Crystal	Symmetry	Case	Theory	Remark	Result
NiPt$_{4}$Au	P4/mmm, #123	-	r²SCAN	-	σ$_{abs}$/V for a small spherical nanoparticle in water at λ = 400–700 nm 15 μm²/μm³; σ$_{abs}$/V for a small spherical nanoparticle in water at λ = 700–1350 nm 2.6 μm²/μm³
TiNbV$_{2}$O$_{9}$I	P4/n, #85	-	r²SCAN+rVV10	-	calculated electronic band gap 1.03 eV
ZnNi$_{4}$O$_{8}$	R-3m, #166	-	r²SCAN+U	-	calculated electronic band gap 0.29 eV
La4AsSeS2	P2/m	-	r²SCAN+rVV10	-	shear modulus μ 43.6 GPa; tensile modulus 111 GPa; Poisson's ratio σ 0.27; ρ 5.95 g/cm3; hydrostatic bulk modulus 79.8 GPa; elastic anisotropy (universal index) 1.8
tantalum nitride	P6$_{3}$mc, #186	-	r²SCAN	doubtful	average band velocity magnitude at E$_{F}$ 2.539 10⁵ m/s
MoS$_{2}$(0001) (P6$_{3}$/mmc)/Sr$_{2}$B$_{2}$O$_{5}$(001) (P2$_{1}$/c) heterojunction	-	-	r²SCAN+rVV10 with HSE06 band edges	-	valence band step from Sr$_{2}$B$_{2}$O$_{5}$ to MoS$_{2}$ 0.90 eV; conduction band step from Sr$_{2}$B$_{2}$O$_{5}$ to MoS$_{2}$ -3.82 eV
HfPt$_{3}$/ZnO(000-1)	-	-	r²SCAN	-	interfacial energy 0.85 J/m^2
La$_{2}$AlSi	Amm2, #38	biaxially strained by -1.5% in the (010) plane	PET-OMat-S (machine-learned potential)	-	volume per atom 26.8 Å³ per atom
Gd3Mg3CuIn2	P-62m	-	r²SCAN	-	Gd 5d PDOS at E$_{F}$ (states/eV/Gd atom) 0.77; Gd 4f PDOS at E$_{F}$ (states/eV/Gd atom) 0.025; Cu 3d PDOS at E$_{F}$ (states/eV/Cu atom) 0.035; In 5s PDOS at E$_{F}$ (states/eV/In atom) 0.013; In 5p PDOS at E$_{F}$ (states/eV/In atom) 0.46
Ca$_{11}$Al$_{14}$O$_{32}$	C2, #5	Sn$_{Al}$ defect	the study of a defect in HSE06 (with r²SCAN's lattice and size correction)	-	donor level below the CBM (HSE06) 1.37 eV; acceptor transition level of the defect above the valence band maximum (HSE06) 3.57 eV; deepest defect transition level measured from the nearer of the VBM and CBM (HSE06) 1.37 eV
LaRhSi	Pnma, #62	-	r²SCAN	-	electric field gradient (EFG) V$_{zz}$ at lanthanum nuclei -12.2 ×10²¹ V/m²; electric field gradient asymmetry η at the lanthanum nucleus 0.52; magnitude of C$_{Q}$(La) 60.6 MHz; highest zero-field quadrupole resonance frequency of the La nuclei 12.6 MHz; electric field gradient (EFG) V$_{zz}$ at rhodium nuclei -4.18 ×10²¹ V/m²; electric field gradient asymmetry η at the rhodium nucleus 0.90
RuBi$_{4}$Br$_{2}$	I4/m, #87	biaxially strained by +1% in the (110) plane	r²SCAN+D3(BJ)	doubtful: the cells may differ in a second way, such as a distortion that only some of them made, so their differences needn't come from the stated change	m$_{e}$* 0.57 m₀
Mg$_{2}$TiGeN$_{4}$	Pmn2$_{1}$, #31	-	r²SCAN	-	bulk modulus B 154 GPa
Cs$_{2}$NaCrCl$_{6}$	P-3m1, #164	-	r²SCAN+U+rVV10	-	energy offset ΔE to the next same-spin valence band 0.00 eV
BaSr	P-6m2	-	r²SCAN	-	interband imaginary permittivity ε″ at 0.5 eV 28; interband imaginary permittivity ε″ at 0.75 eV 24; interband imaginary permittivity ε″ at 1 eV 22; interband imaginary permittivity ε″ at 1.25 eV 15; interband imaginary permittivity ε″ at 1.5 eV 13; interband imaginary permittivity ε″ at 2 eV 13
YIn$_{2}$PuSe$_{4}$	P2/m, #10	-	r²SCAN+rVV10	-	average Bader volume per Y atom 15.4 Å^3; average Bader volume per In atom 29.0 Å^3; average Bader volume per Pu atom 21.6 Å^3; average Bader volume per Se atom 33.6 Å^3